First-principles data

orthorhombic TaMoB<sub>2</sub> (tantalum molybdenum boride) [#38] / r2SCAN / unit cell volume: 86.02 Å³ / number of formula units Z: 2
tetragonal Ru-Ga compound Ru<sub>2</sub>Ga<sub>3</sub> [#139] / r2SCAN / unit cell volume: 137.8 Å³ / number of atoms in the cell: 10